Simulation summary

Ga4PtCa (112) surface (Cmcm, No. 63) / r²SCAN+rVV10 / electron work function: 4.09 eV
PtFe4 (110) surface (I4/m, No. 87), 9.2 Å film / GGA-PBEsol / electron work function: 4.05 eV